Computed values

With DFT-r2SCAN, we obtain for ScRhIrAl [F4̄3m] an interband contribution to ε2 at 0.5 eV of 68, an interband contribution to ε2 at 0.75 eV of 61, an interband contribution to ε2 at 1 eV of 48, an interband contribution to ε2 at 1.25 eV of 39, an interband contribution to ε2 at 1.5 eV of 32 and an interband contribution to ε2 at 2 eV of 16.
Calculations on Mg₁₄CoMnO₁₆ [P4/mmm] with r2SCAN+U yield a nearest-neighbour Mg–O distance of 2.05 Å, a nearest-neighbour Co–O distance of 2.11 Å and a nearest-neighbour Mn–O distance of 2.11 Å.
With r2SCAN+rVV10, we obtain for MoSeTe on ZrSeS (remark: unreliable, as it has next to no gap) a binding energy Eb of 15.66 meV Å⁻², an interlayer spacing of 3.602 Å and an interfacial dipole step ΔV of -0.215 eV.
With DFT-r2SCAN, we obtain for Ta₃Co₃GaSiAs(311) surface [C222₁] (NM calculation) (remark: may be polar) an E_surf of 2.51 J/m^2.
Calculations on TlPtF₆ [R3̄] with DFT-r2SCAN yield an elastic modulus c11 of 28.1 GPa, an elastic modulus c12 of 6.8 GPa, an elastic modulus c13 of 18.0 GPa, an elastic modulus c33 of 43.1 GPa, an elastic modulus c44 of 14.5 GPa and an elastic modulus c14 of 7.1 GPa.
Calculations on the tetragonal Pt₂Si(112)/hexagonal Cr₂AlC(101̄0) interface with r2SCAN+rVV10 yield a work of interfacial separation of 2.17 J/m^2, a shortest distance across the interface of 2.39 Å and a V_CPD of 0.95 eV.
Calculations on SrPt4Ga2Al [R-3m] with DFT-r2SCAN yield an absorption cross section per unit volume of a small sphere in water from 400 to 700 nm of 24 μm²/μm³ and an absorption cross section per unit volume of a small sphere in water from 700 to 1350 nm of 4.1 μm²/μm³.
With r2SCAN and r2SCAN+rVV10, we obtain for SiSe₂ (silicon diselenide) [P2₁/c] a total (electronic + ionic) dielectric constant of 6.3.
With r2SCAN shifted to the HSE06 gap, we obtain for Zn₃Se₂S [Cc] a zero-frequency electronic refractive index of 2.41, an ε∞ of 5.79, a refractive index at 589 nm of 2.54, a long-wavelength birefringence of 0.000, a refractive-index anisotropy at 589 nm of 0.002 and a direct absorption edge (α = 1 μm⁻¹) of 2.72 eV.
With r2SCAN+rVV10, we obtain for Rb₃Ba₂NpSe₆ [C2/m] a density of states effective mass for electrons of 8.0 mₑ, a CB effective density of states at 300 K of 5.6e+20 per cm³, an energy separation to the next conduction band of the same spin of 0.01 eV, an effective mass of holes of 19 mₑ, a density of states effective mass of holes of 9.1 mₑ and a hole effective density of states (Nv) at 300 K of 6.9e+20 per cm³.
With DFT-r2SCAN, we obtain for GdThBi₂ [R3̄m] a formation enthalpy of -0.93 eV atom⁻¹.
Calculations on HgGa₂SeTe₃ [P1] with DFT-HSE06 yield a formation enthalpy of -0.46 eV atom⁻¹.
With HSE06 with spin–orbit coupling, we obtain for ZrTi₂Ni₄As₄ [Pm] a σ/τ at zero doping and T = 300 K of 22 ×10¹⁸ per Ω m s, a σ/τ at zero doping and T = 600 K of 25 ×10¹⁸ per Ω m s and a σ/τ at zero doping and T = 900 K of 28 ×10¹⁸ per Ω m s.
Calculations on ordered Sr₃Mg₀.₅Zn₀.₅ [I4/mmm] with DFT-r2SCAN yield a nearest-neighbour Sr–Mg distance of 3.51 Å, a nearest-neighbour Sr–Zn distance of 3.51 Å and a nearest-neighbour Sr–Sr distance of 3.92 Å.
Calculations on the rhombohedral double perovskite Ba₂BiSbO₆(0001)/cubic Na₂S(111) interface with r2SCAN+rVV10 yield a work of interfacial separation of 0.85 J/m^2, a shortest distance across the interface of 2.23 Å and an interface dipole barrier of -0.16 eV.
Calculations on Rb₂KSbSe₄ [I4̄2m] with r2SCAN+rVV10 yield a mean atomic volume of 33.5 Å³ per atom.
With DFT-r2SCAN, we obtain for SrMgAuZn2 [Imm2] a bandwidth of hyperbolic dispersion of 0.00 eV and an average interband ε₂ between 800 and 2500 nm of 36.
Calculations on Ca2NbN3 [Cmce] with DFT-r2SCAN yield an electron effective mass along a of 0.35 mₑ, an electron effective mass along c of 0.66 mₑ and a me* along b of 1.9 mₑ.
Calculations on SrLaZnRuO₆ [Pc] (at a temperature of 600 K) with DFT-r2SCAN yield a median heat-carrier MFP of 14 nm, a median vg (heat carriers) of 2.9 km s⁻¹ and a median relaxation time τ of the heat carriers of 4.3 ps.
Calculations on a substitutional Zr impurity at the Sc site (Zr(Sc)) in ScPSe₃S [P1̄] (at the chemical potential limit most favorable to the defect) with r2SCAN+rVV10 with HSE06 band edges (remark: further charges may be stable) yield a formation energy with the Fermi level at midgap of 0.55 eV.
With r2SCAN+rVV10, we obtain for K₂MgHfSe₄ [P2/m] a b-axis hole mass mh,b of 0.41 mₑ, a hole effective mass mh* at 6° from [100] of 1.3 mₑ and a mh at 6° to the (001) plane normal of 4.7 mₑ.
Calculations on CaIrNi [Imma] with DFT-r2SCAN yield a DOS near EF (about ±0.2 eV) of 0.670 states/eV per atom.
Calculations on BaCuPuO₅ [C2/c] with r2SCAN+U yield an energy above hull (E_hull) of 163 meV per atom and a theoretical density of 7.07 g/cm^3.
Calculations on Fe₃Rh₂Pd [P4/mmm] with DFT-r2SCAN yield an interband contribution to ε2 at 3 eV of 20 and an interband contribution to ε2 at 5 eV of 6.3.
With HSE06 with spin–orbit coupling, we obtain for holes in Au2TeS [Cm] a peak thermoelectric power factor per relaxation time at 300 K of 9.4 ×10¹⁰ W/(m K² s), a peak thermoelectric power factor per relaxation time at 600 K of 26 ×10¹⁰ W/(m K² s) and a peak thermoelectric power factor per relaxation time at 900 K of 40 ×10¹⁰ W/(m K² s).
Calculations on ordered Rb₁.₅Na₀.₅CeSe₃ [C2/m] with r2SCAN+rVV10 yield a ΔE(VB1–VB2) of 0.00 eV.
Calculations on ScHfTaO6 [P42nm] (at 600 K) with DFT-r2SCAN yield a 3rd-order/2nd-order force ratio in percent for thermal displacements with classical statistics of 20, a percentage of the inverse lifetime of heat-carrying phonons due to four-phonon collisions of 12 and a percentage of lattice thermal conductivity from wave-like tunnelling of 16.
Calculations on amorphous Ta68Al16Zr16 oxide with r2SCAN+rVV10 (remark: a learned potential made the glass) yield an ε∞ of 4.19 and a static dielectric constant ε0 of 17.8.
Calculations on Bi2VTe5 [P4/mmm] with r2SCAN+rVV10 yield a formation enthalpy of -0.13 eV atom⁻¹.
With DFT-PBEsol, we obtain for ScHf₄Cu [P4/mmm] a lowest zone-center optical phonon frequency (negative if imaginary) of 46.19 1/cm, an ab-plane electron-phonon resistivity at 300 K of 73.61 μΩ-cm, a phonon-limited resistivity along the c axis at 300 K of 129.2 μΩ-cm, an electron-phonon coupling strength λ of 0.933 and a mean free path le of conduction electrons at 300 K of 2.102 nm.
Calculations on SrMoN3 [P1] (at 300 K) with DFT-r2SCAN yield a lattice heat conductivity of 5.2 W m-1 K-1, a κL (isotopically pure) of 5.3 W m-1 K-1, a κ_lat (grain size 100 nm) of 3.6 W m-1 K-1, a lattice thermal diffusivity of 2.4 mm²/s, a constant-volume volumetric heat capacity ρc_v of 2.16 MJ/(m³ K) and a heat-capacity-weighted anharmonic linewidth-to-frequency ratio in percent of 1.6.
Calculations on MnAlF₅ [C2/c] with r2SCAN+U yield a maximum sphere-projected spin moment of 4.20 μB. Measurements on MnAlF5 (phase not stated) find an ordered moment of 4.05 μB (for Mn, 1.2 K).